At the r²SCAN level, Ra2NdCu2NbO8 (space group P4/mmm) shows a unit-cell volume (Z = 1) of 195.2 Å³.

According to PET-OMAD-S (machine-learned potential), SnSi9 (space group Imm2) has a unit-cell volume of 424.0 Å³ and a number of atoms in the cell of 20.

According to PET-OMat-S (machine-learned potential), BaSc2Zr (space group P-6m2) has a unit-cell volume (Z = 1) of 117.3 Å³.

At the r²SCAN+D4 level, ThS2 (thorium sulfide) (space group P63mc) shows a unit-cell volume (6 atoms) of 174.4 Å³.

At the r²SCAN level, Ca3GaGe3 (space group Imm2) shows a unit-cell volume (Z = 2) of 333.6 Å³.

According to r²SCAN+rVV10, SiO2 (space group R-3m) has a unit-cell volume (hexagonal axes, Z = 12) of 519.8 Å³.

At the MACE-MPA-0+D3(BJ) (machine-learned potential) level, InAlO3 (space group R3m) shows a unit-cell volume (hexagonal axes) of 187.1 Å³ and a number of atoms in the cell of 15.

According to r²SCAN, InGaPSb (space group R3m) has a unit-cell volume (hexagonal axes, 24 atoms) of 657.3 Å³.

At the GFN1-xTB (tight binding) level, SnGe3 (tin germanide) (space group R3m) shows a unit-cell volume (hexagonal axes) of 314.2 Å³ and a number of formula units Z of 3.

At the r²SCAN level, Sm2SiO4Te (space group Pbcm) shows a unit-cell volume of 495.4 Å³, a number of formula units Z of 4 and a volume per atom of 15.48 Å³.

At the PBE+D3(BJ) level, ReMoS2Se2 (space group P3m1) shows a unit-cell volume of 108.5 Å³ and a number of formula units Z of 1.

At the PET-OMAD-S (machine-learned potential) level, Hg5STe4 (space group Imm2) shows a unit-cell volume of 650.7 Å³, a number of formula units Z of 2 and a volume per atom of 32.53 Å³.

According to r²SCAN, Ag3PaO4 (silver protactinium oxide) (space group C2/m) has a unit-cell volume (64 atoms) of 956.2 Å³.

At the PBE+D3 level, cubic BaZrO3 (space group Pm-3m) shows a unit-cell volume (5 atoms) of 74.25 Å³.

At the PET-MAD-S 1.6 (machine-learned potential) level, Rb2InBr5 (rubidium indium bromide) (space group P4/mmm) shows a unit-cell volume (8 atoms) of 309.8 Å³.

According to MS2, fluorite-type NbH2 (space group Fm-3m) has a unit-cell volume of 93.04 Å³ and a number of formula units Z of 4.